Crystal & Space group & Case & expt. & Functional & Remark & Result \\
\hline
Ca4Ag3AuAs4 & Imm2, no. 44 & - & - & r2SCAN meta-GGA & - & density 6.071 g/cm³; mean distance to the nearest neighbour 2.777 Å; lattice constant a 4.450 Å; lattice constant b 15.67 Å; lattice constant c 7.695 Å; mean distance from the As site to its 3 nearest neighbours 2.567 Å \\
NiMn2(PO4)3 & C2 & - & - & r2SCAN+U & - & hole mass (along c) 1.6 m_e; hole mass (along b) 2.2 m_e \\
SnS (tin monosulfide) & P4/m, no. 83 & - & - & r2SCAN+rVV10 shifted to the HSE06 gap & - & calculated onset above band gap 0.66 eV; onset of direct absorption at 10 per μm 2.39 eV; direct absorption at 589 nm 6.1 per μm; efficiency of an ideal solar cell 0.5 μm thick by direct absorption 16.2 % \\
Sc2S3 (scandium(III) sulfide) & Fddd, no. 70 & - & - & r2SCAN meta-GGA & - & electron mass (along b) 0.43 m_e; electron mass (along a) 0.55 m_e; electron mass (along c) 0.65 m_e \\
PdPt4Sb & P-1, no. 2 & - & - & r2SCAN meta-GGA & - & calculated band gap 0.00 eV \\
RuN3O3I & P63mc, no. 186 & on the lattice of RuN3O3Br & - & mTASK & doubtful & hole mass (harmonic mean over directions) 3.312 m_e \\
C18H26N4O12Zn & P-1, no. 2 & - & - & r2SCAN+rVV10 & - & bulk modulus 25 GPa \\
Ag2InF5 & Cmcm, no. 63 & -0.5% biaxial strain in the (010) plane & - & GW (G₀W₀@HSE06) & - & calculated band gap 4.49 eV \\
LiCaBN2 & I-4m2 & - & - & DFT-LDA & - & volume 15.5 Å³/atom \\
Nb3Sc2Zn & P4/mmm, no. 123 & - & - & vdW-DF3-opt2 & - & formation energy 0.09 eV/atom \\
InGa2Sb3 (110) surface & Cmc21, no. 36 & 13.0 Å film & - & HSE06 hybrid DFT & - & mean distance to the nearest neighbour 2.664 Å; distance between the film's outermost nuclei 12.45 Å; shortest distance between two atoms 2.585 Å \\
Ba2InMoO6 & I4/mmm, no. 139 & - & - & HSE06 hybrid DFT & - & electronic permittivity 4.60; refractive index 2.14; birefringence 0.016; reflectance below the gap 0.132; electronic polarisability 18.4 Å³ per formula unit \\
V6SnSb & Pm-3, no. 200 & - & - & HSE06 hybrid DFT & - & formation energy -0.26 eV/atom \\
LiAlTe2 & I-42d & - & - & first-order quasi-harmonic phonons in HSE06 (with r2SCAN's k-mesh correction) & - & mean linear thermal expansion at 300 K by HSE06 11.3 10⁻⁶/K; mean Grüneisen parameter at 300 K by HSE06 0.79; thermal pressure coefficient at 300 K by HSE06 0.99 MPa/K; volume at 300 K with vibrations by HSE06 30.42 Å³ per atom; share of the positive part of the expansion at 300 K that modes with a negative Grüneisen parameter cancel, by HSE06 11 %; thermal expansion along a at 300 K by HSE06 19.0 10⁻⁶/K \\
hedenbergite (CaFeSi2O6) & - & - & formation enthalpy -2843.4 kJ/mol (hedenbergite, 298.15 K) & DFT (PBE) & - & formation energy -2.49 eV/atom \\
CuAsTe2 & Pnma, no. 62 & - & - & r2SCAN+rVV10 & - & electron mass (along b) 0.17 m_e; electron mass (along c) 0.44 m_e; electron mass (along a) 1.1 m_e \\
Bi2Po3 (0001) surface & R-3m, no. 166 & - & - & r2SCAN+rVV10 & - & surface ionization energy 5.16 eV \\
C6H15Cu6NS5 & P-1 & - & - & r2SCAN+rVV10 & - & electron mass (at 14° from a) 0.50 m_e; electron mass (at 18° from the normal to the ab plane) 0.58 m_e; electron mass (at 25° from [1−1−1]) 4.0 m_e \\
layered perovskite samarium dititanate & - & - & Sm2Ti2O7 (pyrochlore, Fd-3m): optical gap 3.8 eV (powder, 298 K, direct, UV-visible absorption Tauc plot) & HSE06 hybrid DFT & 4f levels left out & calculated band gap 4.61 eV \\
Cu3PSe2S2 & Pmn21, no. 31 & Cu-site Ni, site 4b at 0.25 0.34 0.46, in the growth that favours it most & - & r2SCAN with HSE06 band edges & - & formation energy with Fermi level at valence band top (charge 0) 0.71 eV; formation energy with Fermi level at valence band top (charge -1) 1.90 eV \\
ZrNbB3 & Cmcm, no. 63 & - & - & DFT (PBEsol) & - & phonon-limited resistivity at 300 K along the best direction 7.59 μΩ cm; ratio of the highest to the lowest resistivity by direction 1.35; phonon-limited resistivity at 77 K by Ziman's formula 0.52 μΩ cm; rise of the phonon-limited resistivity with temperature at 300 K 0.488 % per K; Drude lifetime of the electrons at 300 K 33.1 fs; plasma energy in PBEsol 4.05 eV \\
Cu4MgNb2Te8 & C222 & temperature: 600, bands: hse06, carriers: holes, doping: 19 & - & strained cells' levels (r2SCAN, without spin-orbit coupling) & - & holes' deformation potential 0.9 eV \\
LaRhP & P63/mmc, no. 194 & - & - & HSE06 hybrid DFT & doubtful: it includes the strain energy of another functional's geometry & formation energy -1.45 eV/atom \\
Ca0.75Sr0.25SiO3 & P-1, no. 2 & random solid solution & - & r2SCAN meta-GGA & - & mean nearest neighbour distances (Ca–O) 2.46 Å; mean nearest neighbour distances (Sr–O) 2.57 Å \\
Ag3VTe4 & P-43m, no. 215 & - & - & r2SCAN+rVV10 & - & isochoric specific heat at 298 K 0.217 J/(g K) \\
CsRbAuF6 & Cm, no. 8 & - & - & r2SCAN meta-GGA & - & sizes of spin moments (with spin-orbit coupling, Au) 0.39 μB \\
Pb3Sn & P63/m, no. 176 & - & - & DFT (PBEsol) & relaxed again into space group P6_3/mmc & logarithmic mean energy of the phonons that couple 5.2 meV; London penetration depth without defects 36 nm; coherence length without defects 111 nm; spread of the superconducting gap over the Fermi surface 37 %; product of λ and the phonons' mean square energy 51 meV² \\
CuAuSeS3 & P21/m & - & - & r2SCAN meta-GGA & - & volume 20.6 Å³/atom \\
Rb2Ni2USe4 & P-1, no. 2 & - & - & HSE06 hybrid DFT & - & calculated least direct gap 1.66 eV \\
NiSnCl6 (nickel hexachlorostannate) & P-31c, no. 163 & - & - & r2SCAN+U+rVV10 & - & hole mass (in the ab plane) 5.3 m_e \\
X2-LSO & - & at 300 K & thermal conductivity 4.9 W/(m K) (monoclinic, single crystal, 303 K, undoped) & r2SCAN meta-GGA & - & lattice thermal conductivity 3.5 W/(m K); isotopically pure lattice thermal conductivity 3.5 W/(m K); lattice thermal conductivity in 100 nm grains 2.4 W/(m K); lattice thermal diffusivity 1.5 mm²/s; isochoric heat capacity 2.34 MJ/(m³ K); heat capacity weighted anharmonic linewidth percent of frequency 1.8 \\
RuRh2In3 & P4/mmm, no. 123 & - & - & DFT (PBEsol) & - & volume 16.2 Å³/atom \\